DFT results

CaRhIrGa2 (space group I-4m2)
functional: r²SCAN
field gradient Vzz (Ga): -2.90 ×10²¹ V/m²
field gradient's asymmetry (Ga): 0.52
quadrupole coupling size (Ga): 12.0 MHz
highest NQR line (Ga): 6.25 MHz

TlBaSBr (space group R3m)
functional: r2SCAN+rVV10
field gradient Vzz (S): -0.39 ×10²¹ V/m²
field gradient's asymmetry (S): 0.00
quadrupole coupling size (S): 0.654 MHz
highest NQR line (S): 0.327 MHz
field gradient Vzz (Br): 0.99 ×10²¹ V/m²
field gradient's asymmetry (Br): 0.00